Task: estimate the PET-OMat-S (machine-learned potential) result for cubic Fe2Pd (Fd-3m, cubic).
Answer: unit-cell volume 310.8 Å³ and number of formula units Z 8

Task: estimate the hybrid DFT (HSE06) result for monoclinic Cd2Hg2ZnS5 (Cm, monoclinic).
Answer: conventional cell volume (20 atoms) 488.9 Å³

Q: What does DFT (r2SCAN) give for AuGe2 (Cmcm)?
A: The conventional cell volume is 259.9 Å³, the number of formula units Z is 4 and the volume per atom is 21.66 Å³.

Q: What does DFT (r2SCAN) give for monoclinic KMgNiF7 (C2/m, monoclinic)?
A: The unit-cell volume is 520.4 Å³ and the number of formula units Z is 4.

Task: estimate the MS0 result for monoclinic BaSrHfPtO6 (Cm, monoclinic).
Answer: unit-cell volume 266.8 Å³ and number of formula units Z 2

Task: estimate the r²SCAN+rVV10 result for SrPdPt2O6 (Cmmm).
Answer: volume of the unit cell (Z = 2) 243.9 Å³

Task: estimate the PET-OMat-S+D3(BJ) (machine-learned potential) result for rhombohedral zinc germanium dinitride (ZnGeN2) (R3m, rhombohedral).
Answer: unit-cell volume (hexagonal axes) 139.8 Å³ and number of atoms in the cell 12

Q: What does DFT (r2SCAN) give for LaNiBP (P4/nmm)?
A: The cell volume (8 atoms) is 133.0 Å³.